AgSbF6 [R-3] by DFT-r2SCAN → constant-volume specific heat capacity at 298 K 0.484 kJ/(kg K)
CaSn4Te5 [Immm] by r²SCAN+rVV10 → constant-volume specific heat capacity at 298 K 0.213 kJ/(kg K)
TlI [Cmcm] by r²SCAN+rVV10 → constant-volume specific heat capacity at 298 K 0.150 kJ/(kg K)
niobium pentafluoride (NbF5) [Pmc2_1] by r²SCAN+rVV10 → constant-volume specific heat capacity at 298 K 0.639 kJ/(kg K)